Within MS1, tetragonal MnBeZn2O4 (I-42m) (-2.4% uniaxial strain along [110], other dimensions held) is found to have a net magnetization of 0.6 μB/atom.
tetragonal Ta2FeB2 (P4/mbm) was studied in DFT (r2SCAN), where its net magnetization equals 0.0 μB/atom.
trigonal KLaCu2As2 (P-3m1) was studied in DFT (r2SCAN), where its net magnetization equals 0.0 μB/atom.
Within DFT (r2SCAN), monoclinic AgMg(SeO3)2 (C2/m) is found to have a net magnetization of 0.0 μB/atom.
Within hybrid DFT (HSE06), tetragonal Ti4Ni4Zn2Ge5 (I-4) is found to have a net magnetization of 0.0 μB/atom.
Within DFT (r2SCAN), Sc3Si (P42/n) is found to have a net magnetization of 0.3 μB/atom.
monoclinic TiNb5C4 (C2/m) was studied in DFT (r2SCAN), where its net magnetization equals 0.0 μB/atom.
Within r2SCAN+rVV10, rhombohedral KTlBi2Te4 (R-3m) is found to have a net magnetization of 0.0 μB/atom.
Within r2SCAN+rVV10, Sr2ZrTiS6 (P21/c) is found to have a net magnetization of 0.0 μB/atom.
tetragonal Sc2MnCuC (P4/mmm) was studied in HSE03 (remark: not the ground state), where its net magnetization equals 0.6 μB/atom.
Within r2SCAN+rVV10, RuSF2 (Pc) (remark: the magnetic order is undecided) is found to have a net magnetization of 0.1 μB/atom.
tetragonal CdMnSn (P4/nmm) was studied in PBEsol+SOC (remark: not the ground state), where its net magnetization equals 0.0 μB/atom.
Within r2SCAN+U, trigonal CaMnTeO6 (P-31c) is found to have a net magnetization of 0.0 μB/atom.
semi-Heusler copper manganese antimonide was studied in DFT (r2SCAN), where its net magnetization equals 0.0 μB/atom.
Within r2SCAN+rVV10, orthorhombic Y2TiO5 (Pnma) is found to have a net magnetization of 0.0 μB/atom.
orthorhombic TiV6Mo5 (Cmmm) was studied in DFT (r2SCAN) (remark: the magnetic order is undecided), where its net magnetization equals 0.1 μB/atom.
Within r2SCAN+rVV10, orthorhombic NaAg2Cl5 (Cmcm) is found to have a net magnetization of 0.0 μB/atom.
Within r2SCAN+U, rhombohedral Ca2CeWO6 (R-3) is found to have a net magnetization of 0.2 μB/atom.
Within DFT (r2SCAN), alpha-copper(II) iodate is found to have a net magnetization of 0.0 μB/atom.
rhombohedral FeMoO3 (R3c) was studied in r2SCAN+U (remark: the magnetic order is undecided), where its net magnetization equals 0.0 μB/atom.
tetragonal Ti2MnIr2CoAl2 (P-4m2) was studied in AM05, where its net magnetization equals 0.0 μB/atom.
Within DFT (r2SCAN), Rb2CuCr4O14·2H2O (P-1) is found to have a net magnetization of 0.0 μB/atom.
Within DFT (r2SCAN), orthorhombic Fe5Sb4 (Imm2) is found to have a net magnetization of 1.3 μB/atom.
Within DFT (r2SCAN), orthorhombic HfTa4B6 (Cmmm) is found to have a net magnetization of 0.0 μB/atom.